Crystal; Case; Theory; Remark; n-type SBH modulation by the interfacial dopant, relative to the undoped contact [eV]
Sb_Si at the NiSi(001)/Si(001) interface; areal density 1.12 × 10¹⁴ cm⁻²; DFT-r2SCAN; "a lone dopant may differ; an idealized interface; this method failed its lab check"; -0.18
N impurity on the Si site at the interface between C54-phase TiSi₂(010) and Si(001); areal density 0.67 × 10¹⁴ cm⁻²; DFT-r2SCAN; "another sort of site lies lower; a nearly equal site gives another shift; an idealized interface; this method failed its lab check"; 0.15
NiSi(212)/Si(001) interface with Se substituted for Si; areal density 1.69 × 10¹⁴ cm⁻²; DFT-HSE06; "an idealized interface; the same calculation in r2SCAN failed its lab check"; -0.33
Bi in place of Ge at the interface of NiGe(001) on Ge(001); 1.03×10¹⁴ per cm²; DFT-r2SCAN; "the Fermi level reaches a band edge; an idealized interface; this method failed its lab check"; -0.01
Ti₅Si₃(101̄1)/Si(001) interface with N substituted for Si; areal density 1.69 × 10¹⁴ cm⁻²; DFT-r2SCAN; "another sort of site lies lower; an idealized interface; this method failed its lab check"; -0.01
W dopant on the interfacial Ti site of the Ti₅Si₃(0001)/Si(111) contact; areal density 0.49 × 10¹⁴ cm⁻²; DFT-r2SCAN; "an idealized interface; this method failed its lab check"; -0.01
Sn in place of Ga at the interface of Pt(311) on GaN(10-10); 2.02×10¹⁴ per cm²; DFT-r2SCAN; "a lone dopant may differ; an idealized interface; this method failed its lab check on Si and Ge"; -0.26
NiGe(010)/Ge(001) interface with C substituted for Ge; areal density 0.78 × 10¹⁴ cm⁻²; DFT-r2SCAN; "the Fermi level reaches a band edge; an idealized interface; this method failed its lab check"; 0.00